Simulation summary

- CoTe6O13 (P-1): r²SCAN+U specific heat at constant volume at 298 K 0.383 J/(g K)
- L12-ordered Au3Cu, Cr_{Au} defect, 4.17% Cr substitution: mBEEF density of states within about 0.4 eV of the Fermi energy 0.290 states/eV per atom, spin polarization P close to the Fermi level -1.46 %, net spin magnetization integrated over the cell 4.144 μB, highest spin magnetic moment among all atomic sites 3.816 μB
- LaMg3Sc2 (#123): r²SCAN plasma frequency 2.66 eV, r.m.s. Fermi speed 2.83 ×10⁵ m/s, ρλ 21.8 ×10⁻¹⁶ Ω m², lowest plasma frequency ωp 2.10 eV, maximum Drude plasma frequency 2.91 eV, ρ0λ along the best axis 18.2 ×10⁻¹⁶ Ω m²
- rhombohedral InSe(0001) deposited on β-Lu2Si2O7(010): r²SCAN+rVV10 with HSE06 band edges valence-band offset (film minus the substrate) 1.02 eV, conduction-band offset (film minus the substrate) -4.58 eV
- HfTe3 (P21/m), (001) surface: vdW-DF-cx surface energy per unit area 0.2 J/m²
- Cd2EuP2 (#164): r²SCAN zz component of the P electric-field-gradient tensor in its principal axis system -0.45 ×10²¹ V/m², quadrupole asymmetry parameter for phosphorus 0.00
- (010) Bi3Mo2O12Sc surface (#15): r²SCAN surface energy per unit area 0.6 J/m²
- Sc2ZrCd (P4/mmm): r²SCAN total magnetic moment per atom 0.0 Bohr magnetons per atom
- AgHg2Pd3 (#65): r²SCAN electronic DOS at the Fermi energy 0.23 per eV per atom
- AlCr4MnS8 (#216): r²SCAN electronic DOS at the Fermi energy 0.35 per eV per atom
- ClGdO3Ti (#12): r²SCAN stiffness coefficient c46 4.5 GPa
- I-42d CuGaS2(110) on R-3c LaAlO3(11-20): r²SCAN+rVV10 W_sep 1.34 J/m², shortest interatomic distance across the interface 1.88 Å, interface dipole potential step ΔV 1.40 eV
- Rb5SbS4Br2 (Amm2): r²SCAN+rVV10 me* 1.40 m_0
- AgCaInSi2 (#119): r²SCAN volumetric mass density 5.066 g/cc, mean nearest-neighbour (NN) spacing 2.663 Å, cell length a 4.407 Å, lattice parameter c 10.76 Å, mean bond length between the In site and its 4 nearest neighbours 2.686 Å
- ordered Ta0.25Nb0.75C (#65): r²SCAN bulk resistivity times mean free path along the axis where the product is largest 8.76 ×10⁻¹⁶ Ω m²
- FeGa2Hf3Ta3 (#189): r²SCAN plasma frequency 4.09 eV, r.m.s. Fermi speed 4.28 ×10⁵ m/s, ρλ 13.2 ×10⁻¹⁶ Ω m², lowest plasma frequency ωp 1.99 eV, maximum Drude plasma frequency 6.50 eV, ρ0λ along the best axis 5.42 ×10⁻¹⁶ Ω m²
- P2Sc3Se (#194): r²SCAN mean Bader basin volume V_Bader of Sc 10.8 Å^3, mean Bader basin volume V_Bader of P 27.2 Å^3, mean Bader basin volume V_Bader of Se 29.4 Å^3
- C10H8N4O2 (#2): r²SCAN+rVV10 density of states effective mass for electrons 9.8 m_0, Nc at 300 K 7.7e+20 cm⁻³, energy of the next conduction band above the lowest one 0.00 eV, hole effective mass 9.3 m_0, hole DOS mass mdh 11 m_0, effective DOS Nv (T = 300 K) 8.8e+20 cm⁻³
- TlSe-type InSe2Tl: r²SCAN with spin–orbit coupling (remark: The undoped crystal's own electrons and holes change the coefficient by 10 μV/K or more up to 10¹⁸ per cm³ at 900 K, and the second set's often at heavier doping and lower temperature too. Those values hang on the gap, and on giving electrons and holes the same relaxation time. r2SCAN usually makes a gap too narrow. HSE06 gives these bands a gap of 0.89 eV) intrinsic thermopower at 600 K -20 μV/K, intrinsic thermopower at 900 K -41 μV/K
- As2Cs2S6U (#12): HSE theoretical VBM–CBM gap 1.8 eV
- NiO7P2Zn (#2), T = 300 K: r²SCAN+U cubic anharmonic force as a percentage of the harmonic force at classical thermal displacements 13, percentage contribution of four-phonon processes to the scattering of heat-carrying phonons 8, Wigner coherence term as a percentage of total κL 11
- HfK4S4 (#2): HSE theoretical VBM–CBM gap 4.1 eV
- IrPTe (P21/c), at 300 K: r²SCAN cubic anharmonic force as a percentage of the harmonic force at classical thermal displacements 11, percentage contribution of four-phonon processes to the scattering of heat-carrying phonons 6, Wigner coherence term as a percentage of total κL 0.00
- chalcopyrite As2CdGe: MACE-MPA-0 (machine-learned potential) V/N 26 Å3/atom
- Cr2MnNi9 (#123): r²SCAN reflectance dip wavelength 690 nm, reflectance at the dip minimum 53 %
- Al8La3Mg (#160): r²SCAN volumetric mass density 4.21 g/cc
- PdSb/Ga2AsP(001) interface: r²SCAN interface energy per unit area 0.77 J/m²
- PrSF (P4/nmm), holes: r²SCAN with spin–orbit coupling absolute Seebeck coefficient S(T = 900 K) at doping level N = 1e+18 cm⁻³ 738 μV/K, absolute Seebeck coefficient S(T = 900 K) at doping level N = 1e+19 cm⁻³ 541 μV/K, absolute Seebeck coefficient S(T = 900 K) at doping level N = 1e+20 cm⁻³ 347 μV/K, absolute Seebeck coefficient S(T = 900 K) at doping level N = 1e+21 cm⁻³ 176 μV/K
- CuFO3Ta (#2): r²SCAN and HSE06 strongest IR peak position 571 1/cm, integrated molar absorption coefficient of the strongest IR band 1293 km/mol, IR intensity summed over all modes 5115 km/mol, highest polar longitudinal optical phonon frequency 1029 1/cm
- Sc2ZnGa2 (C2/m): r²SCAN total magnetic moment per atom 0.1 Bohr magnetons per atom
- Al2InSb3 (#44), +1.5% shear deformation between [010] and [100]: PBE0@PBE theoretical lowest direct bandgap 1.974 eV
- Al2O9Se3 (#176), T = 600 K: r²SCAN phonon frequency below which 50% of the heat is carried 56 1/cm, phonon frequency below which 90% of the heat is carried 132 1/cm